Co2Al9(001) (P2_1/c)/FeSi(100) (P2_13)
functional: r²SCAN+rVV10 with HSE06 band edges
remark: this method failed a lab check: a barrier's change between two metals on one substrate
electron barrier: 0.80 eV
hole barrier: 0.66 eV

orthorhombic ordered Ba0.5Sr0.5CuCrAs2 [C222]
functional: SevenNet-l3i5 (machine-learned potential)
bulk modulus: 54 GPa